Simulation summary

crystal  space group  system  functional  remark  result
Ga1 I3 O9  No. 173  free carriers (electrons)  HSE06 with spin–orbit coupling  -  absolute Seebeck coefficient S(T = 900 K) at doping level N = 1e+18 cm⁻³ -724 μV/K; absolute Seebeck coefficient S(T = 900 K) at doping level N = 1e+19 cm⁻³ -526 μV/K; absolute Seebeck coefficient S(T = 900 K) at doping level N = 1e+20 cm⁻³ -329 μV/K; absolute Seebeck coefficient S(T = 900 K) at doping level N = 1e+21 cm⁻³ -138 μV/K
C5H3BrN2S  P21/c  -  r2SCAN+rVV10 shifted to the HSE06 gap  -  long-wavelength refractive index 1.92; high-frequency dielectric constant 3.70; refractive index at 589 nm 1.99; long-wavelength Δn 0.451; Δn at 589 nm 0.521; Abbe number V_d 19
lanthanum copper magnesium sulfide (LaCuMgS3)  No. 11  -  r2SCAN shifted to the HSE06 gap  -  long-wavelength refractive index 2.54; high-frequency dielectric constant 6.43; refractive index at 589 nm 2.77; long-wavelength Δn 0.138; Δn at 589 nm 0.208; direct-transition absorption onset at α = 1 × 10⁴ cm⁻¹ 2.15 eV
Li2PbHfF8  I-4  -  r²SCAN  -  lead electric field gradient (V_zz) -3.01 ×10²¹ V/m²; lead electric field gradient (EFG) asymmetry parameter 0.00; hafnium electric field gradient (V_zz) 1.32 ×10²¹ V/m²; hafnium electric field gradient (EFG) asymmetry parameter 0.00; Hf quadrupolar coupling constant C_Q (absolute value) 108 MHz; highest-frequency Hf NQR line 23.1 MHz
Ga2Al4Sb3As3  I-42d  -  r2SCAN+rVV10  -  modulus of elasticity in shear 39 GPa; Young's modulus E 97 GPa
crystalline Cu3Mo gate on a-ZrO2, with 7 O/nm² at the interface  -  -  r²SCAN  a learned potential made the glass  work function of the separated electrode 5.421 eV; unrelaxed work of separation 2.796 J/m^2
Cl4 O1 V2  No. 2  -  HSE06+D3  -  volume per atom 19.9 Å^3/atom
scandium nickel rhodium silicide (ScNiRhSi2)  No. 119  -  r²SCAN  -  lowest q = 0 optical phonon frequency ν_opt (minus sign if imaginary) 163.4 cm⁻¹
Hg3 Mg1 Se2 Te2  No. 35  -  HSE06  -  electron band mass 0.06 m_e
La6SiAs2Se3  C2/m  -  r2SCAN+rVV10  -  optical dielectric constant (real part, 633 nm) 5.6; imaginary dielectric function ε_2(633 nm) 4.4
hafnium zirconium nickel antimonide (Hf2ZrNi4Sb4)  No. 121  -  r²SCAN  signs depend on the cell's orientation  piezoelectric tensor component e14 0.01 C m⁻²; piezoelectric tensor component e36 0.04 C m⁻²
Er2 O4 Se1 Si1  No. 57  -  r²SCAN  -  proportion of the positive part of the thermal expansion coefficient α at 300 K cancelled by phonons with Grüneisen parameter γ < 0, from the r2SCAN functional 1 %; fully quasi-harmonic mean linear thermal expansivity at T = 300 K computed with r2SCAN 9.2 ppm/K; mean linear CTE mismatch with 17 × 10⁻⁶/K at 300 K (r2SCAN) 8.3 ppm/K
LiScTi2O6  Pmc21  neutral Li vacancy, 40-atom cell, from the pure elements  r2SCAN+D3(BJ)-ATM  -  defect formation energy 5.38 eV
intermetallic MgZrCo  No. 63  -  r²SCAN  -  worst-axis ρ_0λ 42.8 ×10⁻¹⁶ Ω m²
hafnium zirconium niobium nitride (Hf2Zr2NbN5)  No. 107  (110) slab, 6.7 Å slab  r2SCAN+SOC  -  average DOS within approximately ±0.2 eV of the Fermi level 0.279 states/eV per atom
Mg7Au2In  I4/mmm  -  r²SCAN  -  lightness (L*) 87; a* (CIELAB colour) 2; CIE 1976 b* coordinate -4; C* 4